Computed values

crystal; space group; functional; result
RbGdP2S6; P-1, No. 2; r2SCAN+rVV10; "electron density of states mass 17 m_e; effective density of conduction states at 300 K 1.8e+21 per cm³; distance to the next conduction band of its spin 0.00 eV; distance to the conduction bottom of the other spin 0.27 eV; hole mass 1.4 m_e; hole density of states mass 1.7 m_e"
CmH2I; R-3m, No. 166; r2SCAN+rVV10; "electron density of states mass 7.1 m_e; effective density of conduction states at 300 K 4.7e+20 per cm³; distance to the next conduction band of its spin 0.00 eV; hole mass 0.91 m_e; hole density of states mass 1.3 m_e; effective density of valence states at 300 K 3.5e+19 per cm³"
PaHCl6; P-1, No. 2; r2SCAN+rVV10; "electron density of states mass 42 m_e; effective density of conduction states at 300 K 6.9e+21 per cm³; distance to the next conduction band 0.11 eV; hole mass 3.9 m_e; hole density of states mass 7.2 m_e; effective density of valence states at 300 K 4.8e+20 per cm³"
Tl2Ag(CO3)2; C2/m; DFT (r2SCAN); "electron density of states mass 3.3 m_e; effective density of conduction states at 300 K 1.5e+20 per cm³; distance to the next conduction band of its spin 3.30 eV; hole mass 0.54 m_e; hole density of states mass 4.4 m_e; effective density of valence states at 300 K 2.3e+20 per cm³"
C14H10ClNO2; P-1; r2SCAN+rVV10; "electron density of states mass 6.4 m_e; effective density of conduction states at 300 K 4e+20 per cm³; distance to the next conduction band 0.04 eV; hole mass 11 m_e; hole density of states mass 9.6 m_e; effective density of valence states at 300 K 7.5e+20 per cm³"
La2Cl3; C2/m, No. 12; r2SCAN+rVV10; "electron density of states mass 4.5 m_e; effective density of conduction states at 300 K 2.4e+20 per cm³; distance to the next conduction band 0.08 eV; hole mass 3.6 m_e; hole density of states mass 4.5 m_e; effective density of valence states at 300 K 2.4e+20 per cm³"
K2NaInI4; P2/m, No. 10; r2SCAN+rVV10; "electron density of states mass 0.75 m_e; effective density of conduction states at 300 K 1.6e+19 per cm³; distance to the next conduction band 0.54 eV; hole mass 1.7 m_e; hole density of states mass 2.4 m_e; effective density of valence states at 300 K 9.4e+19 per cm³"
Ba2Cu2HfSe5; C2/m; r2SCAN+rVV10; "electron density of states mass 0.63 m_e; effective density of conduction states at 300 K 1.2e+19 per cm³; distance to the next conduction band 1.39 eV; hole mass 0.64 m_e; hole density of states mass 0.70 m_e; effective density of valence states at 300 K 1.5e+19 per cm³"